Simulation summary

CuAlC4N4 (space group P-43m)
functional: TPSS
cell volume: 202.4 Å³
number of formula units Z: 1

rhombohedral ZrHoN2 (space group R-3m, No. 166)
functional: r²SCAN
unit cell volume (hexagonal axes): 155.9 Å³
number of formula units Z: 3

monoclinic K4Ga2O7 (space group C2, No. 5)
functional: r²SCAN
cell volume (Z = 2): 428.7 Å³

2H-TaS2
functional: r2SCAN+D3(BJ)
volume of the conventional unit cell: 115.5 Å³
number of formula units Z: 2

trigonal VMo3Ta2C3 (space group P3m1, No. 156)
functional: DFT-LDA
volume of the unit cell: 110.0 Å³
number of formula units Z: 1
volume per atom: 12.22 Å³

Cu6Ga2BiSb (space group P-6m2)
functional: GGA-PBEsol
unit-cell volume (Z = 1): 164.8 Å³

cubic Cu4CaGe (space group F-43m, No. 216)
functional: r²SCAN
cell volume V (24 atoms): 351.6 Å³

orthorhombic Pt2Nb3Ta3 (space group Pmm2, No. 25)
functional: HSE
cell volume V: 137.2 Å³
number of atoms in the cell: 8

B2 PtSc (space group Pm-3m, No. 221)
functional: DFT-LDA
unit cell volume (2 atoms): 33.70 Å³
volume per atom: 16.85 Å³

IrPtAl2 (space group Cmme)
functional: DFT-LDA
unit-cell volume: 222.4 Å³
number of formula units Z: 4

hexagonal Co2Ge (space group P63/mmc, No. 194)
functional: GGA-PBEsol
unit cell volume: 66.55 Å³
number of atoms in the cell: 6

trigonal Ni6NdCa (space group P3m1, No. 156)
functional: r²SCAN
unit cell volume: 347.0 Å³
number of formula units Z: 3
volume per atom: 14.46 Å³

hexagonal Rh (space group P63/mmc, No. 194)
functional: MS2
unit-cell volume (4 atoms): 54.77 Å³

tetragonal SiO2 (space group I41/amd, No. 141)
functional: BKS (force field)
unit cell volume: 98.37 Å³
number of formula units Z: 4

tetragonal CuAl2 (space group P4/mmm, No. 123)
functional: r²SCAN
unit cell volume: 47.57 Å³
number of atoms in the cell: 3

rhombohedral FeBr3 (space group R-3c, No. 167)
functional: r2SCAN+U+rVV10
unit cell volume (hexagonal axes): 610.8 Å³
number of formula units Z: 6